{"compound": "HfZrSi2O8", "space_group": "Immm", "method": "LAK", "cell volume V (24 atoms) [Å³]": 247.7, "volume per atom [Å³]": 10.32}
{"compound": "corundum-type In2O3", "method": "DFT-PBE", "unit-cell volume (hexagonal axes, Z = 6) [Å³]": 405.1, "volume per atom [Å³]": 13.50}
{"compound": "Ti3Si4C7", "space_group": "R3m", "method": "r2SCAN+D3(BJ)", "volume of the unit cell (hexagonal axes, Z = 3) [Å³]": 477.4}
{"compound": "Au4B", "space_group": "R-3m", "method": "DFT-r2SCAN", "cell volume V (hexagonal axes) [Å³]": 489.4, "number of atoms in the cell": 30}
{"compound": "GaAlBSb3", "space_group": "Imm2", "method": "DFT-PBEsol", "unit cell volume [Å³]": 298.7, "number of formula units Z": 2}
{"compound": "InAgS2", "space_group": "Ama2", "method": "DFT-PBEsol", "volume of the unit cell (32 atoms) [Å³]": 766.5}
{"compound": "SnZrGe", "space_group": "P4/nmm", "method": "r2SCAN+rVV10", "unit-cell volume [Å³]": 127.3, "number of atoms in the cell": 6, "volume per atom [Å³]": 21.21}
{"compound": "GeSi8C3", "space_group": "P3m1", "method": "mBEEF", "volume of the unit cell [Å³]": 177.9, "number of formula units Z": 1}
{"compound": "AlCo4Si6P", "space_group": "P-43m", "method": "DFT-r2SCAN", "unit cell volume (12 atoms) [Å³]": 152.3}
{"compound": "RbLiSnO2", "space_group": "C2/m", "method": "optB86b-vdW", "unit-cell volume [Å³]": 373.2, "number of formula units Z": 4, "volume per atom [Å³]": 18.66}
{"compound": "monoclinic Li2CO3", "method": "DFT-r2SCAN", "unit cell volume [Å³]": 231.1, "number of atoms in the cell": 24}
{"compound": "NbSnCoO6", "space_group": "P21", "method": "r2SCAN+U+rVV10", "unit cell volume (Z = 4) [Å³]": 381.6}
{"compound": "1T-TiTe2", "space_group": "P-3m1", "method": "HSE06+D3(BJ)", "unit-cell volume [Å³]": 73.48, "number of atoms in the cell": 3}
{"compound": "hcp Au", "space_group": "P63/mmc", "method": "DFT-PBEsol", "volume of the conventional unit cell [Å³]": 34.07, "number of atoms in the cell": 2, "volume per atom [Å³]": 17.03}
{"compound": "A15 AuTa3", "method": "PET-OMAD-S (machine-learned potential)", "unit-cell volume [Å³]": 138.7, "number of atoms in the cell": 8}
{"compound": "CaSr4", "space_group": "R-3m", "method": "DFT-r2SCAN", "volume of the unit cell (hexagonal axes) [Å³]": 809.9, "number of atoms in the cell": 15}
{"compound": "AlInCu", "space_group": "Fmmm", "method": "DFT-PBEsol", "unit cell volume [Å³]": 405.2, "number of atoms in the cell": 24}
{"compound": "LuNi4B", "space_group": "P6/mmm", "method": "DFT-r2SCAN", "unit cell volume (Z = 2) [Å³]": 141.8}
{"compound": "CuLiH2", "space_group": "P4/mmm", "method": "MACE-MPA-0 (machine-learned potential)", "unit cell volume [Å³]": 29.59, "number of atoms in the cell": 4, "volume per atom [Å³]": 7.396}
{"compound": "CrVAs2", "space_group": "Pnnm", "method": "DFT-r2SCAN", "unit cell volume [Å³]": 131.9, "number of atoms in the cell": 8}
{"compound": "LaAgK2Cl6", "space_group": "Fm-3m", "method": "PET-OMat-S+D3(BJ) (machine-learned potential)", "unit-cell volume [Å³]": 1265, "number of formula units Z": 4}
{"compound": "Ba4AsBr2Cl3", "space_group": "Imm2", "method": "DFT-PBEsol", "unit-cell volume [Å³]": 734.4, "number of formula units Z": 2}
{"compound": "Np2SrS5", "space_group": "P21/c", "method": "DFT-r2SCAN", "unit cell volume (32 atoms) [Å³]": 731.2, "volume per atom [Å³]": 22.85}
{"compound": "Pb4STe3", "space_group": "C2/m", "method": "r2SCAN+SOC", "cell volume [Å³]": 519.4, "number of formula units Z": 2}